DFT results

We ran r2SCAN+D3(BJ)-ATM+SOC on PdIn3Zn4 in P4/mmm and found that its volume is 18.2 A^3/atom. When CuAu5Se3 in C2/m is calculated with r2SCAN+rVV10, the volume is 21.2 A^3/atom. We ran r2SCAN+rVV10 on RbSc2Br6 in C2/m and found that its volume is 34.5 A^3/atom. We ran r2SCAN+rVV10 on HfVS3Se in Pm and found that its volume is 20.8 A^3/atom. When GeAs in C2/m is calculated with rVV10, the volume is 25.3 A^3/atom. We ran r2SCAN+D3(BJ) on CBr3F3Ge in C2/m (at 1 GPa) and found that its volume is 22.1 A^3/atom. We ran MACE-MPA-0 (machine-learned potential) on FeMnNi3 in Cmcm (at 5 GPa) (remark: doubtful: it relaxed to a cell whose proportions differ from the given one's by over 8%) and found that its volume is 11.2 A^3/atom. When rubidium silver bismuth chloride (Rb2AgBiCl6) in I4/m is calculated with r2SCAN+rVV10, the volume is 29.4 A^3/atom.